Calculated properties

AlBa2Pd2 [R-3m, rhombohedral] / r2SCAN+rVV10 / D(E_F): 0.53 per eV per atom
YSc2Cu9 [R-3m] / r²SCAN / D(E_F): 0.64 per eV per atom
AuPt4Sc5 [P4/mmm, tetragonal] / r²SCAN / D(E_F): 0.58 per eV per atom
MnRhCu2 [P4/mmm] / r²SCAN / D(E_F): 0.40 per eV per atom
Pt9Sb2Zn [P4/mmm, tetragonal] / r²SCAN / D(E_F): 0.38 per eV per atom
Pd3RuSi4Y2 [P-4m2, tetragonal] / r²SCAN / D(E_F): 0.37 per eV per atom
FeGa2Hf3Ta3 [P-62m, hexagonal] / r²SCAN / D(E_F): 0.63 per eV per atom
RhCuB [Fdd2] / r²SCAN / D(E_F): 0.23 per eV per atom
Nb3Rh6Zr [P2_1/m, monoclinic] / r²SCAN / D(E_F): 0.68 per eV per atom
Cu3Ni3Te8 [R-3m] / r²SCAN / D(E_F): 0.62 per eV per atom
NiP2Y [P4/nmm, tetragonal] / r²SCAN / D(E_F): 0.71 per eV per atom
IrNiSi2 [Pmm2, orthorhombic] / r²SCAN / D(E_F): 0.29 per eV per atom
Hf4Cr4Si7 [I4/mmm] / r²SCAN / D(E_F): 0.49 per eV per atom
Ir4P3TiY2 [P-4m2, tetragonal] / r²SCAN / D(E_F): 0.59 per eV per atom
YSc2MgIn4 [R-3m] / r²SCAN / D(E_F): 0.56 per eV per atom
MgCrB4 [P6/mmm] / r²SCAN / D(E_F): 0.28 per eV per atom
Bi3TeSe6 [P21/m] / r2SCAN+rVV10 / D(E_F): 0.050 per eV per atom
Sc4NiRh2Pt [R-3m] / r²SCAN / D(E_F): 0.47 per eV per atom
Co5PdPt6 [Cmmm, orthorhombic] / r²SCAN / D(E_F): 0.54 per eV per atom
Be2PdZr2 [P4/mbm, tetragonal] / r²SCAN / D(E_F): 0.63 per eV per atom
Co3Hf2Ru [P6_3/mmc, hexagonal] / r²SCAN / D(E_F): 0.70 per eV per atom
GaS3Sn [P2_1, monoclinic] / r2SCAN+rVV10 / D(E_F): 0.20 per eV per atom
Ti2VW [F-43m, cubic] / r²SCAN / D(E_F): 1.20 per eV per atom
WMoCr4 [F-43m] / r²SCAN / D(E_F): 1.35 per eV per atom